Sr2AlNbO6 [Fm-3m], +2.25% biaxial strain in the (111) plane; r²SCAN; E(ε) − E(0) 14.31 meV atom⁻¹; ⟨σ∥⟩ (tension positive) 8.354 GPa
Ru2Ni [P-3m1], +2.4% (0001) biaxial strain, out-of-plane dimension fixed; PET-OMat-S (machine-learned potential); E(ε) − E(0) 26.76 meV atom⁻¹; ⟨σ∥⟩ (tension positive) 12.87 GPa
demicheleite-(Br) (bismuth thiobromide), +3.6% (010) biaxial strain, out-of-plane dimension fixed; PET-MAD-S 1.6+D3(BJ) (machine-learned potential); E(ε) − E(0) 8.835 meV atom⁻¹; ⟨σ∥⟩ (tension positive) 1.222 GPa
Ba2LaTaO6 [C2/m], (001)-plane biaxial strain: -1%; vdW-DF2; E(ε) − E(0) 1.953 meV atom⁻¹; ⟨σ∥⟩ (tension positive) -1.816 GPa
In4Ga2Te3Se3 [P3m1], (0001)-plane biaxial strain: -1.2%; rev-vdW-DF2; E(ε) − E(0) 2.260 meV atom⁻¹; ⟨σ∥⟩ (tension positive) -0.892 GPa
MnFe14Si [Cmmm], under uniaxial strain of +2.25% in the [100] direction; PET-OMat-S (machine-learned potential); E(ε) − E(0) 2.383 meV atom⁻¹; σ (uniaxial, tension positive) 2.940 GPa
cobalt monoboride [Pnma], under +3% shear between [001] and [010]; HISS; E(ε) − E(0) 5.383 meV atom⁻¹; shear stress component 7.878 GPa
Al2Se5 [I4/m], (001)-plane biaxial strain: -1%; r²SCAN; E(ε) − E(0) 0.675 meV atom⁻¹; ⟨σ∥⟩ (tension positive) -0.441 GPa
calcium monotelluride [P63/mmc], under uniaxial strain of +0.5% in the [1-100] direction; LDA; E(ε) − E(0) 0.128 meV atom⁻¹; σ (uniaxial, tension positive) 0.281 GPa
RuAl2 [Fddd], under uniaxial strain of +1.2% in the [010] direction; PBEsol; E(ε) − E(0) 1.832 meV atom⁻¹; σ (uniaxial, tension positive) 3.514 GPa
Ba2Si3O8 [P21], -0.75% biaxial strain in the (001) plane; rigid-ion Morse (force field); E(ε) − E(0) 0.371 meV atom⁻¹; ⟨σ∥⟩ (tension positive) -0.483 GPa
CdHg2ZnTe4 [I-4], (001)-plane biaxial strain: +1.6%; Stillinger-Weber (force field); E(ε) − E(0) 2.899 meV atom⁻¹; ⟨σ∥⟩ (tension positive) 0.892 GPa
chalcopyrite magnesium silicon arsenide, under +0.75% shear between [100] and [001]; MACE-MPA-0 (machine-learned potential); E(ε) − E(0) 0.159 meV atom⁻¹; shear stress component 0.283 GPa
iron digermanide [I4/mcm], under uniaxial strain of +3% in the [100] direction; MACE-MPA-0 (machine-learned potential); E(ε) − E(0) 6.485 meV atom⁻¹; σ (uniaxial, tension positive) 4.707 GPa
cristobalite-type germanium(IV) oxide [P41212], (110)-plane biaxial strain: +3%; r²SCAN; E(ε) − E(0) 3.611 meV atom⁻¹; ⟨σ∥⟩ (tension positive) 1.286 GPa
MoCr3Al2C2 [P3m1], (10-10)-plane biaxial strain: -0.5%; PET-OMat-S (machine-learned potential); E(ε) − E(0) 0.686 meV atom⁻¹; ⟨σ∥⟩ (tension positive) -1.893 GPa
LaCoH6 [R-3m], (0001)-plane biaxial strain: -1%; LDA; E(ε) − E(0) 0.910 meV atom⁻¹; ⟨σ∥⟩ (tension positive) -1.882 GPa
Ni2Ga2Al [P-3m1], (0001)-plane biaxial strain: +1%; PBEsol (remark: doubtful); E(ε) − E(0) 2.633 meV atom⁻¹
Ge2Si [P-3m1], (0001)-plane biaxial strain: +1.5%; GFN1-xTB (tight binding); E(ε) − E(0) 4.708 meV atom⁻¹; ⟨σ∥⟩ (tension positive) 2.103 GPa
TaIrSi [F-43m], (001)-plane biaxial strain: -2.25%; r²SCAN; E(ε) − E(0) 16.63 meV atom⁻¹; ⟨σ∥⟩ (tension positive) -6.853 GPa
In3AlSb3As [Cm], under uniaxial strain of -1% in the [100] direction; LDA; E(ε) − E(0) 0.674 meV atom⁻¹; σ (uniaxial, tension positive) -0.682 GPa
MgRuIn [Amm2], -2.4% biaxial strain in the (001) plane; HSE06; E(ε) − E(0) 15.98 meV atom⁻¹; ⟨σ∥⟩ (tension positive) -6.498 GPa
B3NP2 [Imm2], under uniaxial strain of +2.4% in the [001] direction; PET-OMAD-S (machine-learned potential); E(ε) − E(0) 5.986 meV atom⁻¹; σ (uniaxial, tension positive) 8.679 GPa
In4GaAsSb4 [Imm2], (001)-plane biaxial strain: -2.4%; LDA; E(ε) − E(0) 8.399 meV atom⁻¹; ⟨σ∥⟩ (tension positive) -1.843 GPa
GaAl5SbAs5 [P3m1], -4.5% biaxial strain in the (0001) plane; PBEsol; E(ε) − E(0) 49.01 meV atom⁻¹; ⟨σ∥⟩ (tension positive) -7.529 GPa
GaAl3AsSb3 [R3m], uniaxial ε_[1-100] = +3%, ε⊥ = 0; r²SCAN; E(ε) − E(0) 8.256 meV atom⁻¹; σ (uniaxial, tension positive) 3.119 GPa
Ag2WBr6 [R-3], -0.75% biaxial strain in the (0001) plane; rev-vdW-DF2; E(ε) − E(0) 0.552 meV atom⁻¹; ⟨σ∥⟩ (tension positive) -0.379 GPa
Fe5CoNi2 [I4/mmm], (001)-plane biaxial strain: -2%; PBEsol (remark: doubtful); E(ε) − E(0) 8.849 meV atom⁻¹
La2Pt2SiGe3 [Amm2], uniaxial ε_[001] = +3%, ε⊥ = 0; r²SCAN (remark: doubtful); E(ε) − E(0) 9.873 meV atom⁻¹